Within HSE06, W<sub>2</sub>CSi (Pmc2<sub>1</sub>, no. 26) is found to have a cell volume of 99.95 Å³ and a number of formula units Z of 2.

Within r2SCAN+rVV10, Si<sub>2</sub>O<sub>3</sub>(OH)<sub>2</sub>·2H<sub>2</sub>O (Cc, no. 9) is found to have a unit cell volume (60 atoms) of 718.8 Å³.

Within LAK, BeZn<sub>2</sub>Se<sub>2</sub>Te (P3m1, no. 156) is found to have a conventional cell volume of 141.9 Å³ and a number of atoms in the cell of 6.

Within r2SCAN, ReO3-type calcium hexafluorozirconate is found to have a cell volume of 621.4 Å³ and a number of formula units Z of 4.

ZrCoBC (P4/nmm) was studied in r2SCAN, where its cell volume (8 atoms) equals 84.32 Å³.

antiperovskite Ni<sub>3</sub>CdN was studied in LDA, where its volume of the unit cell equals 53.00 Å³, its number of atoms in the cell equals 5 and its volume per atom equals 10.60 Å³.

Within r2SCAN, Sc<sub>3</sub>FeSn (Pm-3m, no. 221) is found to have a volume of the unit cell (Z = 1) of 109.0 Å³ and a volume per atom of 21.80 Å³.

MgAu<sub>2</sub>O<sub>4</sub> (I4<sub>1</sub>/a, no. 88) was studied in r2SCAN+D3(BJ), where its unit-cell volume equals 326.3 Å³ and its number of formula units Z equals 4.

Within r2SCAN, TiRu<sub>3</sub>Ga<sub>3</sub> (Cmcm, no. 63) is found to have a unit cell volume (Z = 4) of 389.8 Å³.

GePb4C5 (R3m) was studied in PET-OMAD-S (machine-learned potential), where its cell volume V (hexagonal axes, Z = 3) equals 511.2 Å³.

LuIn<sub>2</sub>Al (P4/mmm, no. 123) was studied in PBEsol, where its cell volume equals 85.29 Å³ and its number of formula units Z equals 1.

Within r2SCAN+D4, Ho2YbN2 (P-3m1) is found to have a unit cell volume (5 atoms) of 89.10 Å³ and a volume per atom of 17.82 Å³.

Within PW91, RbW (Pm-3m, no. 221) is found to have a conventional cell volume (2 atoms) of 55.34 Å³ and a volume per atom of 27.67 Å³.

Cs<sub>2</sub>AuTlI<sub>6</sub> (P4/mmm, no. 123) was studied in PBE, where its unit cell volume equals 453.8 Å³, its number of formula units Z equals 1 and its volume per atom equals 45.38 Å³.

Within SevenNet-l3i5 (machine-learned potential), EuAgTeF (P4/nmm, no. 129) is found to have a unit-cell volume of 181.8 Å³, a number of atoms in the cell of 8 and a volume per atom of 22.72 Å³.

Tb3Fe5O12 (Ia-3d) was studied in revPBE, where its volume of the conventional unit cell equals 1974 Å³ and its number of formula units Z equals 8.

Within PET-OMat-S (machine-learned potential), Na<sub>3</sub>Li<sub>3</sub>ZnGa<sub>2</sub> (Cm, no. 8) (remark: doubtful) is found to have a volume of the unit cell of 402.7 Å³ and a number of formula units Z of 2.

Within r2SCAN+rVV10, Ir2VO7 (Pnma) is found to have a unit cell volume (40 atoms) of 446.8 Å³.

Within EAM (force field), TiCu<sub>5</sub> (F-43m, no. 216) is found to have a volume of the unit cell (Z = 4) of 315.1 Å³.

ScCuSn (P6<sub>3</sub>mc, no. 186) was studied in PBE, where its cell volume V equals 116.4 Å³, its number of atoms in the cell equals 6 and its volume per atom equals 19.40 Å³.

Within r2SCAN+D4, Bi<sub>2</sub>ThO<sub>4</sub>Cl<sub>2</sub> (I4/mmm, no. 139) is found to have a cell volume V (Z = 2) of 312.1 Å³.

Within PBEsol, AlIn<sub>3</sub>Te<sub>4</sub> (Pm-3m, no. 221) is found to have a unit cell volume of 224.2 Å³ and a number of formula units Z of 1.

CaNiCl<sub>3</sub> (Pm-3m, no. 221) was studied in r2SCAN, where its cell volume (Z = 1) equals 101.6 Å³.

Within PET-OMat-S+D3(BJ) (machine-learned potential), lithium gallium sulfide (P-4m2, no. 115) is found to have a volume of the unit cell (Z = 1) of 77.12 Å³.

Pt<sub>6</sub>GaAl (P4/mmm, no. 123) was studied in mBEEF, where its volume of the unit cell (8 atoms) equals 113.9 Å³ and its volume per atom equals 14.24 Å³.

ScNbAl<sub>4</sub> (F-43m, no. 216) was studied in rSCAN, where its conventional cell volume equals 400.7 Å³, its number of atoms in the cell equals 24 and its volume per atom equals 16.70 Å³.

MgZn<sub>2</sub>S<sub>3</sub> (P3m1, no. 156) was studied in PBE, where its unit-cell volume (6 atoms) equals 129.1 Å³ and its volume per atom equals 21.52 Å³.

WNb<sub>3</sub>Se<sub>7</sub>Te (P3m1, no. 156) was studied in PBE+D3(BJ), where its conventional cell volume (12 atoms) equals 257.0 Å³.

Within CAM-B3LYP, In<sub>4</sub>P<sub>2</sub>AsSb (P3m1, no. 156) is found to have a unit cell volume of 225.2 Å³ and a number of formula units Z of 1.

Within PBE, KBe(BH<sub>4</sub>)H<sub>2</sub> (P2<sub>1</sub>, no. 4) is found to have a volume of the conventional unit cell (18 atoms) of 209.3 Å³.

Within PBE, TaNbC<sub>2</sub> (P3m1, no. 156) is found to have a volume of the unit cell of 135.0 Å³, a number of formula units Z of 3 and a volume per atom of 11.25 Å³.

InGa<sub>3</sub>AlN<sub>5</sub> (R3m, no. 160) was studied in GFN1-xTB (tight binding), where its volume of the unit cell (hexagonal axes) equals 408.6 Å³ and its number of atoms in the cell equals 30.